DFT (r2SCAN) predicts that a Zn_i center in TiW7 (Im-3m, #229) has an E_b of one added Zn atom of -7.65 eV, an intercalation voltage for one added Zn atom of -3.82 V, a volume occupied by a single inserted Zn atom of 19.4 Å³ and a net spin moment change of the simulation cell after inserting one zinc atom of 0.00 μ_B.